Computed values

PET-OMat-S (machine-learned potential) predicts that monoclinic Al<sub>5</sub>Cu (P2/m) has a bulk modulus B<sub>0</sub> of 87 GPa. mBEEF predicts that a neutral Ta vacancy (next to 4 Mo and 10 Ta) in Ta3Mo (P4/nmm) (32-atom cell, Ta-rich) (remark: doubtful: it includes the strain energy of another functional's geometry) has an E<sub>form</sub> of 4.2 eV. r2SCAN+U gives monoclinic VHfO<sub>4</sub> (P2/c) (at 300 K) a phonon thermal conductivity of 8.2 W/(m·K), an isotopically pure κ<sub>ph</sub> of 8.2 W/(m·K), a κ<sub>lat</sub> (grain size 100 nm) of 5.3 W/(m·K), a lattice contribution to the thermal diffusivity of 2.8 mm²/s, a ρc_v of 2.96 MJ/(m³ K) and an anharmonic linewidth/frequency (heat-capacity-weighted, %) of 1.9. r2SCAN gives amorphous Co81Nb14Al5 (remark: a learned potential made the glass) a ρ of 8.556 g/cm3, a mean coordination number of 12.42, a mean bond distance of 2.578 Å and a formation energy E<sub>f</sub> of 0.065 eV per atom. r2SCAN predicts that tetragonal Ga<sub>3</sub>Cu<sub>3</sub>Ag (I4mm) has a mean atomic volume of 14 Å³ per atom. PBEsol gives trigonal Sc<sub>3</sub>C<sub>2</sub> (P-3m1) a mean atomic volume of 16 Å³ per atom. r2SCAN+rVV10 gives Ba2SiP2 (P21/c) a Pugh's ductility index (B/G) of 1.60, a longitudinal speed of sound of 4.35 km s⁻¹, a transverse acoustic velocity of 2.54 km s⁻¹, a Debye-averaged speed of sound of 2.82 km s⁻¹, a Debye temperature of 273 K and a theoretical minimum κ<sub>L</sub> of 0.56 W/(m·K). LDA predicts that the (10-10) surface plane of ReB2-type ruthenium diboride (10.0 Å film) (remark: doubtful: it includes the strain energy of another functional's geometry) has a surface energy per unit area of 2.8 J/m2.